Computed values

crystal & symmetry & theory & avg. Im ε$_{inter}$ for λ from 800 to 2500 nm \\
\hline
GaPt$_9$Sc$_2$ & P4/mmm & r²SCAN & 33 \\